Calculated properties

Compound & Space group & Functional & Remark & Unit-cell volume (Z = 2) [Å³] \\
\hline
IrPdSi$_{2}$ & Pmn2$_{1}$ & SevenNet-0 (machine-learned potential) & doubtful: it relaxed to a cell whose proportions differ from the given one's by over 8% & 117.8 \\